Computed values

r2SCAN predicts that ordered Ba0.5Ca0.5AgTeF (space group #99) has an atomic volume of 23.0 Å3/atom. HSE06 predicts that Ca2InSbN4 (space group #31) has an atomic volume of 16.5 Å3/atom. r2SCAN gives Th2ScB6C3 (space group #191) an atomic volume of 11.4 Å3/atom. PET-OMAD-S (machine-learned potential) predicts that Sr3SSe2 (space group #71) has an atomic volume of 28.7 Å3/atom. r2SCAN predicts that PtAg2F (space group #166) has an atomic volume of 14.6 Å3/atom. r2SCAN predicts that Ti2NbB6 (space group #191) has an atomic volume of 8.8 Å3/atom. r²SCAN+rVV10 gives chalcopyrite LiInTe2 (space group I-42d) an atomic volume of 32.8 Å3/atom. r2SCAN predicts that Pd3Cu3Sn2 (space group #187) has an atomic volume of 15.2 Å3/atom.